DFT results

Y3Mg3Al2Si (space group P-62m, No. 189) by DFT (r2SCAN) -> conventional cell volume (9 atoms) 208.0 Å³